First-principles data

KLiMg2Bi2 in P4/nmm; HSEsol; net magnetic moment μ: 0.00 μB/atom